{"formula": "monoclinic GaAlO3", "sg": "C2/m, #12", "case": "(100) surface plane, outermost layer O, subsurface AlO", "xc": "DFT (r2SCAN)", "calculated gap at face [eV]": 3.99}
{"formula": "Ta3Fe3Ni3Al2Ga", "sg": "Imm2, #44", "xc": "MS-PBEl", "remark": "doubtful: it includes the strain energy of another functional's geometry", "formation energy [eV/atom]": -0.4}
{"formula": "zirconium pyroarsenate", "sg": "C2/c, #15", "case": "CB electrons", "xc": "r²SCAN + spin-orbit coupling", "Seebeck coefficient at 600 K (doping 1e+18 per cm³) [μV/K]": -664, "Seebeck coefficient at 600 K (doping 1e+19 per cm³) [μV/K]": -466, "Seebeck coefficient at 600 K (doping 1e+20 per cm³) [μV/K]": -273, "Seebeck coefficient at 600 K (doping 1e+21 per cm³) [μV/K]": -101}
{"formula": "La3AgZn2", "sg": "P4/mmm, #123", "case": "(100) surface plane, outermost layer a half layer of La, subsurface AgZn2", "xc": "DFT (r2SCAN)", "work function [eV]": 3.1}
{"formula": "Mn2Co3Si", "sg": "P6_3/mmc, #194", "case": "lattice parameters set to Ti2Co3Si values", "xc": "DFT (PBEsol)", "bulk modulus [GPa]": 145}
{"formula": "NiPtS4", "sg": "P2/m, #10", "xc": "r²SCAN+rVV10", "elastic constant (C46) [GPa]": -1.0}
{"formula": "Cu2Sc2Ge4O13", "sg": "P2_1/m, #11", "xc": "DFT (r2SCAN)", "highest phonon frequency [cm-1]": 1013, "highest longitudinal phonon frequency at gamma [cm-1]": 1013, "mean phonon frequency [cm-1]": 396, "Debye temperature of the mean phonon frequency [K]": 761, "widest phonon gap [cm-1]": 118, "zero point energy [meV/atom]": 73.7}
{"formula": "octalithium plumbate", "sg": "R-3, #148", "case": "at a temperature of 300 K", "xc": "DFT (r2SCAN)", "cubic forces at classical thermal displacements percent of harmonic": 19, "four phonon percent of heat carrying phonons scattering": 10, "tunnelling percent of conductivity": 22}
{"formula": "Ca2ScO3", "sg": "Immm, #71", "xc": "DFT (r2SCAN)", "wavelength (dip in reflectance) [nm]": 410, "reflectance (dip in reflectance) [%]": 2}
{"formula": "CaFeO2Cl", "sg": "C2/m", "xc": "r²SCAN+U", "formation energy [eV/atom]": -2.4}
{"formula": "NbPdCu4", "sg": "F-43m", "case": "neutral Cu-on-Pd antisite, 24-atom cell", "xc": "DFT (r2SCAN)", "mean outward shift of the defect site's first shell of neighbours [Å]": -0.006, "largest shift of a host atom [Å]": 0.029}
{"formula": "Mg2Pd2Pt4P", "sg": "I4/mmm, #139", "xc": "DFT (r2SCAN)", "electrons per atom (filled shells, Pd 4d)": 9.4, "band centre from the Fermi level (filled shells, Pd 4d) [eV]": -3.47, "electrons per atom (filled shells, Pt 5d)": 9.1, "band centre from the Fermi level (filled shells, Pt 5d) [eV]": -3.75, "electrons per atom (filled shells, P 3p)": 3.4, "band centre from the Fermi level (filled shells, P 3p) [eV]": -6.87}